Calculated properties

HgP2 (R3m) / r2SCAN and r2SCAN+rVV10 (remark: signs depend on the cell's orientation) / ionic contribution to the Pockels coefficient r22 0.68 pm/V / ionic contribution to the Pockels coefficient r51 -0.11 pm/V / ionic contribution to the Pockels coefficient r33 0.51 pm/V / ionic contribution to the Pockels coefficient r13 -0.11 pm/V
Ti3SnO8 (P2) / r2SCAN (remark: signs depend on the cell's orientation) / ionic contribution to the Pockels coefficient r41 6.41 pm/V / ionic contribution to the Pockels coefficient r22 4.89 pm/V / ionic contribution to the Pockels coefficient r63 3.65 pm/V / ionic contribution to the Pockels coefficient r43 2.14 pm/V / ionic contribution to the Pockels coefficient r12 2.12 pm/V / ionic contribution to the Pockels coefficient r61 1.48 pm/V
MgCdO2 (R3m) / r2SCAN (remark: signs depend on the cell's orientation) / ionic contribution to the Pockels coefficient r22 -0.08 pm/V / ionic contribution to the Pockels coefficient r51 0.08 pm/V / ionic contribution to the Pockels coefficient r13 -0.60 pm/V / ionic contribution to the Pockels coefficient r33 -2.07 pm/V
SrLaGaO4 (I4mm) / r2SCAN (remark: signs depend on the cell's orientation) / ionic contribution to the Pockels coefficient r33 -2.80 pm/V / ionic contribution to the Pockels coefficient r51 1.09 pm/V / ionic contribution to the Pockels coefficient r13 1.05 pm/V
Y3AlO6 (Cmc2_1) / r2SCAN (remark: signs depend on the cell's orientation) / ionic contribution to the Pockels coefficient r23 -0.93 pm/V / ionic contribution to the Pockels coefficient r33 0.59 pm/V / ionic contribution to the Pockels coefficient r51 -0.63 pm/V / ionic contribution to the Pockels coefficient r13 -0.41 pm/V / ionic contribution to the Pockels coefficient r42 -0.19 pm/V
Al2SbAs (P-4m2) / r2SCAN and r2SCAN+rVV10 (remark: signs depend on the cell's orientation) / ionic contribution to the Pockels coefficient r13 0.66 pm/V / ionic contribution to the Pockels coefficient r51 0.74 pm/V
Ca3ZnAl4O10 (Pca2_1) / r2SCAN (remark: signs depend on the cell's orientation) / ionic contribution to the Pockels coefficient r33 -0.24 pm/V / ionic contribution to the Pockels coefficient r51 0.19 pm/V / ionic contribution to the Pockels coefficient r13 -0.15 pm/V / ionic contribution to the Pockels coefficient r23 0.20 pm/V / ionic contribution to the Pockels coefficient r42 0.11 pm/V
HfZr3O8 (P1) / r2SCAN (remark: signs depend on the cell's orientation) / ionic contribution to the Pockels coefficient r32 7.58 pm/V / ionic contribution to the Pockels coefficient r22 -6.35 pm/V / ionic contribution to the Pockels coefficient r12 2.24 pm/V / ionic contribution to the Pockels coefficient r43 1.21 pm/V / ionic contribution to the Pockels coefficient r61 0.83 pm/V / ionic contribution to the Pockels coefficient r33 -0.30 pm/V
Ca3Lu4O9 (R3) / r2SCAN (remark: signs depend on the cell's orientation) / ionic contribution to the Pockels coefficient r11 1.28 pm/V / ionic contribution to the Pockels coefficient r33 -1.13 pm/V / ionic contribution to the Pockels coefficient r51 -0.47 pm/V / ionic contribution to the Pockels coefficient r22 0.09 pm/V / ionic contribution to the Pockels coefficient r13 -0.11 pm/V / ionic contribution to the Pockels coefficient r41 0.04 pm/V
MgGaAlTe4 (I-4) / r2SCAN and r2SCAN+rVV10 (remark: signs depend on the cell's orientation) / ionic contribution to the Pockels coefficient r41 -0.68 pm/V / ionic contribution to the Pockels coefficient r63 0.08 pm/V / ionic contribution to the Pockels coefficient r13 0.25 pm/V / ionic contribution to the Pockels coefficient r51 0.13 pm/V
La3CuGeS7 (P63) / r2SCAN (remark: signs depend on the cell's orientation) / ionic contribution to the Pockels coefficient r33 -1.03 pm/V / ionic contribution to the Pockels coefficient r51 -0.01 pm/V / ionic contribution to the Pockels coefficient r13 0.19 pm/V / ionic contribution to the Pockels coefficient r41 0.20 pm/V
AgMg2InTe4 (I-42m) / r2SCAN and r2SCAN+rVV10 (remark: signs depend on the cell's orientation) / ionic contribution to the Pockels coefficient r63 -1.05 pm/V / ionic contribution to the Pockels coefficient r41 -0.29 pm/V
In(NO3)3 (Cc) / r2SCAN (remark: signs depend on the cell's orientation) / ionic contribution to the Pockels coefficient r33 1.97 pm/V / ionic contribution to the Pockels coefficient r42 0.68 pm/V / ionic contribution to the Pockels coefficient r23 0.65 pm/V / ionic contribution to the Pockels coefficient r11 1.38 pm/V / ionic contribution to the Pockels coefficient r62 0.01 pm/V / ionic contribution to the Pockels coefficient r21 -0.13 pm/V
ZnTiO3 (Cmc2_1) / r2SCAN (remark: signs depend on the cell's orientation) / ionic contribution to the Pockels coefficient r42 39.5 pm/V / ionic contribution to the Pockels coefficient r51 23.4 pm/V / ionic contribution to the Pockels coefficient r33 13.4 pm/V / ionic contribution to the Pockels coefficient r23 7.44 pm/V / ionic contribution to the Pockels coefficient r13 2.71 pm/V
Zn5Se4S (R3m) / r2SCAN (remark: signs depend on the cell's orientation) / ionic contribution to the Pockels coefficient r33 0.26 pm/V / ionic contribution to the Pockels coefficient r22 -0.24 pm/V / ionic contribution to the Pockels coefficient r51 -0.17 pm/V / ionic contribution to the Pockels coefficient r13 -0.16 pm/V
Sc3BO6 (Cmc2_1) / r2SCAN (remark: signs depend on the cell's orientation) / ionic contribution to the Pockels coefficient r23 -1.77 pm/V / ionic contribution to the Pockels coefficient r13 -0.87 pm/V / ionic contribution to the Pockels coefficient r42 -0.53 pm/V / ionic contribution to the Pockels coefficient r51 -0.47 pm/V / ionic contribution to the Pockels coefficient r33 -0.07 pm/V